According to DFT-r2SCAN, monoclinic Ca₂WO₅ (C2) has a rms displacement along one axis at 298 K (Ca) of 0.087 Å, a rms displacement along one axis at 298 K (W) of 0.076 Å and a rms displacement along one axis at 298 K (O) of 0.101 Å.
At the r²SCAN+U level, monoclinic Rb₃NiO₃ (C2/m) shows a calculated band gap of 1.6 eV.
According to DFT-PBEsol, La2Ni2SnSiAs2 (P4mm) has a lowest optical phonon at the zone centre (negative if imaginary) of 39.96 cm⁻¹.
According to DFT-r2SCAN, orthorhombic Ta₂Ni₃Rh₃ (Pmmm) has an interband ε2 (0.5 eV) of 26, an interband ε2 (0.75 eV) of 24, an interband ε2 (1 eV) of 33, an interband ε2 (1.25 eV) of 40, an interband ε2 (1.5 eV) of 33 and an interband ε2 (2 eV) of 40.
At the DFT-r2SCAN level, trigonal TlGeSbO₆ (P3̄1c) shows a field gradient Vzz (Sb) of 5.62 ×10²¹ V/m², a field gradient's asymmetry (Sb) of 0.00, a quadrupole coupling size (Sb) of 73.8 MHz, a highest NQR line (Sb) of 22.1 MHz, a field gradient Vzz (O) of -11.4 ×10²¹ V/m² and a field gradient's asymmetry (O) of 0.09.
According to DFT-r2SCAN, monoclinic Bi₂CuPtO₆ (P2₁/c) has an elastic constant (C44) of 52.2 GPa, an elastic constant (C55) of 51.0 GPa, an elastic constant (C66) of 50.8 GPa, an elastic constant (C15) of -2.1 GPa, an elastic constant (C25) of 5.9 GPa and an elastic constant (C35) of 1.2 GPa.
At the DFT-r2SCAN level, cubic MoCrMn₄ (F4̄3m) shows a formation energy of 0.2 eV/atom.
At the r²SCAN+D3(BJ) level, triclinic Se₂I₂BrCl (P1) shows a mean distance from Br to its nearest neighbour of 2.929 Å.
At the DFT-r2SCAN level, tetragonal PtCo₃Al₄ (P4/mmm) shows a formation energy of -0.7 eV/atom.
At the DFT-HSE06 level, P3Cl14Br (I4/m) (-3% uniaxial strain along [110], other dimensions held) (remark: doubtful) shows a hole mass (harmonic mean over directions) of 5.143 m_e.
According to DFT-r2SCAN, monoclinic Sc₂O₂(SeO₃) (P2₁/c) has a rms displacement along one axis at 298 K (Sc) of 0.070 Å, a rms displacement along one axis at 298 K (Se) of 0.079 Å and a rms displacement along one axis at 298 K (O) of 0.094 Å.
According to PET-OMat-S (machine-learned potential), cubic ScCo₄Zn (F4̄3m) (+3% uniaxial strain along [111]) has a lowest optical phonon at the zone centre (negative if imaginary) of 114.4 cm⁻¹.
According to DFT-r2SCAN, CoPt2 (P-3m1) has a mean Bader charge (Co) of 0.56 e and a mean Bader charge (Pt) of -0.28 e.
According to DFT-r2SCAN, Hf2Ir2Co2InGa (P-4m2) has a density of 13.95 g/cm³, a mean distance to the nearest neighbour of 2.705 Å, a lattice constant a of 4.435 Å, a lattice constant c of 6.316 Å and a mean distance from the Ga site to its 8 nearest neighbours of 2.688 Å.
According to r²SCAN+U, YUO4 (R-3m) has a largest spin moment within a sphere of 0.86 μB.
According to DFT-r2SCAN, tetragonal Sr₂Pd₄GaGe₃ (P4̄m2) has an elastic constant (C11) of 139 GPa, an elastic constant (C12) of 50.5 GPa, an elastic constant (C13) of 81.5 GPa, an elastic constant (C33) of 123 GPa, an elastic constant (C44) of 40.0 GPa and an elastic constant (C66) of 19.1 GPa.
According to r²SCAN+rVV10, Rb2LiNbS4 (Fddd) has a formation energy of -1.4 eV/atom.
At the DFT-r2SCAN level, cubic RbMgBO₃(110) surface (P2₁3) shows a surface energy of 0.7 J/m2.
At the r²SCAN+rVV10 level, monoclinic BiNiIn₂S₆ (P2₁/m) shows a field gradient Vzz (Bi) of -23.9 ×10²¹ V/m², a field gradient's asymmetry (Bi) of 0.55, a quadrupole coupling size (Bi) of 244 MHz, a highest NQR line (Bi) of 39.7 MHz, a field gradient Vzz (Ni) of 8.42 ×10²¹ V/m² and a field gradient's asymmetry (Ni) of 0.84.
At the DFT-r2SCAN level, tetragonal CaCoGa₅ (P4/mmm) shows a formation energy of -0.3 eV/atom.
According to r²SCAN+rVV10, FeHfZrS5 (P2/c) has a states at Fermi level of 0.10 per eV per atom.
According to r²SCAN with HSE06 band edges, Sr on Ag's site in chalcopyrite AgGaS2 (I-42d) (in the growth that favours it most) has a formation energy with Fermi level at valence band top (charge +1) of 0.22 eV, a formation energy with Fermi level at valence band top (charge 0) of 2.43 eV and a formation energy with Fermi level at valence band top (charge -1) of 5.46 eV.
At the DFT-HSE06 level, Cd on Ta's site in amorphous Ta2O5 (remark: this method failed its lab check; a learned potential made the glass) shows a standard deviation over sites of the transition level above valence band (-1/-2) of 0.41 eV, a standard deviation over sites of the transition level above valence band (-2/-3) of 0.18 eV and a standard deviation over sites of the transition level above valence band (-1/-3) of 0.20 eV.
At the r²SCAN+rVV10 level, tetragonal C₃H₂O₄ (P4₁2₁2) shows an energy above hull of 259 meV/atom, a cohesive energy of 5.14 eV/atom and a density of 1.79 g/cm³.
At the rev-vdW-DF2 level, cubic NaCaTlSn (F4̄3m) shows a Poisson's ratio (Hill average) of 0.206, a longitudinal speed of sound in a polycrystal of 3.272 km/s, a transverse speed of sound in a polycrystal of 1.991 km/s and an elastic Debye temperature of 217.1 K.
According to DFT-r2SCAN, orthorhombic KAg₃O₂ (Ibam) has a hole mass (along a) of 0.58 m_e, a hole mass (along c) of 0.69 m_e and a hole mass (along b) of 2.2 m_e.
At the r²SCAN+rVV10 level, C6H18O6OsP3S6 (C2/c) shows a mean Bader basin volume (Os) of 15.6 Å³, a mean Bader basin volume (H) of 6.6 Å³, a mean Bader basin volume (C) of 9.1 Å³, a mean Bader basin volume (P) of 6.5 Å³, a mean Bader basin volume (O) of 14.5 Å³ and a mean Bader basin volume (S) of 29.0 Å³.
At the r²SCAN+rVV10 level, AlZrTe (P4/nmm) (remark: with most of the surface rearranged) shows a mean surface energy of the equilibrium shape of 0.81 J/m², a share of the equilibrium shape on its main form of face of 45 %, a flatness of the equilibrium shape of 2.16, an elongation of the equilibrium shape of 1, a sphericity of the equilibrium shape of 0.83 and a formation energy of a 5 nm particle of -0.538 eV per atom.
According to DFT-r2SCAN, rhombohedral Gd₂O₃ (R3̄m) has a share of the equilibrium shape on its main form of face of 62 %, a flatness of the equilibrium shape of 3.03, an elongation of the equilibrium shape of 1 and a sphericity of the equilibrium shape of 0.74.
According to DFT-HSE06, tetragonal VAg (P4/nmm) has a lowest optical phonon at the zone centre (negative if imaginary) of -40.89 cm⁻¹.
According to PBEsol+DMFT, ScNiGa2 (Cmcm) has a largest lasting moment of a d shell in the paramagnet of 0.026 μB, a largest instantaneous moment of a d shell of 0.998 μB and a mass enhancement of the quasiparticles of 1.067.
At the HSE06 + SOC level, electrons in GaTaO4 (C2/m) shows a highest power factor over relaxation time (300 K) of 6.8 ×10¹⁰ W/(m K² s), a highest power factor over relaxation time (600 K) of 16 ×10¹⁰ W/(m K² s) and a highest power factor over relaxation time (900 K) of 25 ×10¹⁰ W/(m K² s).